Simulation summary

compound  space group  theory  remark  onset of direct absorption at 1 per μm [eV]  calculated onset above band gap [eV]  onset of direct absorption at 10 per μm [eV]  direct absorption at 589 nm [per μm]  efficiency of an ideal solar cell 0.5 μm thick by direct absorption [%]
VNa2RbCl6  R3  r²SCAN+U+rVV10 shifted to the HSE06 gap  -  3.14  0.12  5.62  0.00  0.9
GdLiP2S6  P-1  r²SCAN shifted to the HSE06 gap  -  3.36  0.10  4.13  0.00  1.9
NdK2P5O15  Cc  r²SCAN shifted to the HSE06 gap  4f levels left out  7.72  0.50  8.69  0.00  0.0
AuLa4LiO8  Cmmm  r²SCAN shifted to the HSE06 gap  -  4.07  0.70  5.09  0.00  0.4
MnRb3F7  P4/mbm  r²SCAN+U shifted to the HSE06 gap  -  5.07  0.93  5.76  0.00  0.0
Y2DyLi3S6  C2/m  r²SCAN shifted to the HSE06 gap  4f levels left out  3.91  1.03  3.96  0.00  0.1
Na2TlNpCl6  R3  r²SCAN+rVV10 shifted to the HSE06 gap  -  4.88  1.05  5.07  0.00  0.0
C15H24Cl2FeN24O8  R3  r²SCAN+rVV10 shifted to the HSE06 gap  -  4.27  0.00  4.31  0.00  0.0
VMnF5  C2/c  r²SCAN+U shifted to the HSE06 gap  -  4.56  1.11  5.63  0.00  0.3
BaNiC2O6  R-3m  r²SCAN+U shifted to the HSE06 gap  -  5.45  0.56  6.12  0.00  0.0
MgYKBr6  P-31c  r²SCAN+rVV10 shifted to the HSE06 gap  -  5.62  0.11  5.69  0.00  0.0
alpha-silver metavanadate  -  r²SCAN shifted to the HSE06 gap  -  3.36  0.24  3.42  0.00  1.8
NaGdIn2Br6  C2  r²SCAN+rVV10 shifted to the HSE06 gap  -  3.68  0.14  4.59  0.00  0.5
KHfCO7P  P2_1  r²SCAN shifted to the HSE06 gap  -  6.86  0.01  7.50  0.00  0.0
In3PtLi3O8  R-3m  r²SCAN shifted to the HSE06 gap  -  4.26  0.52  5.37  0.00  0.0
RbAlF4 (rubidium tetrafluoroaluminate)  P4/mmm  r²SCAN shifted to the HSE06 gap  -  9.85  0.45  10.69  0.00  0.0
CaKP3O9  Pnma  r²SCAN shifted to the HSE06 gap  -  7.99  0.84  9.21  0.00  0.0
AgBi(SO4)2  R-3  r²SCAN shifted to the HSE06 gap+SOC  -  4.66  0.36  4.68  0.00  0.0
NaFe(SO4)2  C2/m  r²SCAN+U shifted to the HSE06 gap  -  3.64  0.14  3.87  0.00  0.8
Na2Ba4Mo2O11  Amm2  r²SCAN shifted to the HSE06 gap  -  4.17  0.15  4.41  0.00  0.0
orthorhombic NaTaO3  Pnma  r²SCAN shifted to the HSE06 gap  -  4.57  0.36  4.78  0.00  0.0
ordered Rb0.5K0.25Na0.25Br  P2/m  r²SCAN+rVV10 shifted to the HSE06 gap  -  5.42  0.02  6.22  0.00  0.0
PaCoAgO4  Imma  r²SCAN+U shifted to the HSE06 gap  -  3.43  0.19  4.01  0.00  1.5
K3TlIn2Cl6  C2/m  r²SCAN+rVV10 shifted to the HSE06 gap  -  4.06  0.15  4.29  0.00  0.0